DFT results

ordered Co2PtAl1.5Ga1.5 in Pmmm, (2+2) SL; r²SCAN; mean separation ⟨d⟩ between aluminum and its 13 closest neighbors: 2.649 Å